formula	symmetry	system	functional	result
Ba4OI6	P63mc	-	hybrid DFT (HSE06)	calculated bandgap 4.99 eV
tetragonal AgFe2Ni9	P4/mmm	-	DFT (r2SCAN)	Fe 3d PDOS at EF (states/eV/Fe atom) 0.28; Ni 3d PDOS at EF (states/eV/Ni atom) 0.63; Ag 4d PDOS at EF (states/eV/Ag atom) 0.17
rhombohedral KLaTe2	R-3m	Ba at the K position (Ba(K))	r2SCAN+rVV10 with HSE06 band edges	(+1/0) thermodynamic transition level above the valence band edge 2.14 eV; (+1/0) thermodynamic transition level below the conduction band edge 0.06 eV
triclinic F6NiY	P-1	-	r2SCAN+U	mean local plus induced spin moment per Ni atom 1 μB